cubic BaPb3F8 (Pm-3m, no. 221) by PBE0-1/3+SOC => unit cell volume (12 atoms) 215.3 Å³, volume per atom 17.94 Å³
triclinic C18H16BrS8 (P-1, no. 2) by r2SCAN+rVV10 => unit cell volume 505.2 Å³, number of formula units Z 1, volume per atom 11.75 Å³
orthorhombic CuPt (Pmma, no. 51) by GGA-PBEsol => cell volume V (4 atoms) 53.00 Å³, volume per atom 13.25 Å³
trigonal HfTi2S4Se2 (P-3m1, no. 164) by rVV10 => conventional cell volume 195.3 Å³, number of formula units Z 1
trigonal RuAu (P-3m1, no. 164) by HSE06 hybrid DFT => unit cell volume (4 atoms) 61.94 Å³
monoclinic Ta3Nb2Te4 (Cm, no. 8) by r2SCAN meta-GGA (remark: doubtful: it relaxed to a cell whose proportions differ from the given one's by over 8%) => volume of the conventional unit cell (Z = 2) 427.2 Å³
CuScO2 (P-6m2) by GGA-PBE => volume of the conventional unit cell 49.85 Å³, number of formula units Z 1
trigonal Al2Se3 (P-3m1, no. 164) by r2SCAN+rVV10 => cell volume V 108.9 Å³, number of atoms in the cell 5, volume per atom 21.79 Å³
tetragonal Pb2BiTaO6 (P4/mmm, no. 123) by GGA-PBEsol => unit-cell volume 150.3 Å³, number of formula units Z 1, volume per atom 15.03 Å³
hexagonal Zr5Sb3P (P63/mcm, no. 193) by r2SCAN meta-GGA => cell volume V 378.0 Å³, number of formula units Z 2
trigonal BaInIrO6 (P312, no. 149) by r2SCAN meta-GGA => unit cell volume (9 atoms) 144.4 Å³
orthorhombic PbCd3SeTe3 (Pmm2, no. 25) by r2SCAN+rVV10 => unit-cell volume 285.9 Å³, number of atoms in the cell 8